DFT results

r²SCAN + SOC run on Cu2MoTe4 (I-42m) (remark: The undoped crystal's own electrons and holes change the coefficient by 10 μV/K or more up to 10¹⁹ per cm³ at 600 K and up to 10²⁰ at 900 K, and the second set's often at heavier doping and lower temperature too. Those values hang on the gap, and on giving electrons and holes the same relaxation time. r2SCAN usually makes a gap too narrow. HSE06 gives these bands a gap of 0.71 eV) finished: thermoelectric power of the undoped crystal at 300 K with density-of-states scattering = 575 uV/K, thermoelectric power of the undoped crystal at 600 K with density-of-states scattering = 335 uV/K, thermoelectric power of the undoped crystal at 900 K with density-of-states scattering = 244 uV/K
HSE06 + SOC run on As1 Ga1 Sr1 (Pnma, no. 62), valence-band holes finished: maximum PF/τ at 300 K = 6.8 ×10¹⁰ W/(m K² s), maximum PF/τ at 600 K = 19 ×10¹⁰ W/(m K² s), maximum PF/τ at 900 K = 25 ×10¹⁰ W/(m K² s)
r²SCAN+rVV10 run on CsNaY3(O2)F9 (P1), (010) surface finished: surface energy per unit area = 0.6 J m-2
BEEF-vdW run on K2NiF4-type dicalcium silicate (I4/mmm, no. 139), +2% biaxial strain in the (100) plane, other dimensions held (remark: without LO-TO splitting) finished: highest phonon wavenumber at q = 0 (without LO–TO splitting) = 669 1/cm
r²SCAN run on As4 Ge1 Sn1 Zn2 (I-4, no. 82) finished: stiffness matrix element C16 = -0.4 GPa
r²SCAN run on Eu2 H1 N1 (R-3m, no. 166) finished: σ_abs/V for a small spherical nanoparticle in water at λ = 400–700 nm = 8.2 μm²/μm³, σ_abs/V for a small spherical nanoparticle in water at λ = 700–1350 nm = 13 μm²/μm³
PBEsol+DMFT run on Zn2SbTi3O8 (R-3m), +2% biaxial strain in the (10-10) plane, other dimensions held finished: maximum long-time d-shell magnetic moment in the paramagnetic phase = 0.353 μ_B, largest instantaneous d-shell magnetic moment = 1.335 μ_B, quasiparticle mass enhancement = 1.615
r²SCAN+U run on Ag1 Ca1 Cr1 F6 (P-31c, no. 163) finished: effective density of states in the valence band at 300 K = 8.4e+20 cm⁻³, E(VB) − E(VB−1) in the spin channel of the valence-band maximum = 0.00 eV, E_VBM − E_VBM(opposite spin) = 0.15 eV